Calculated properties

formula, space group, method, magnetic moment per formula unit [μB]
Pd3Hg, "I4/mmm, #139", r2SCAN+rVV10, 0.00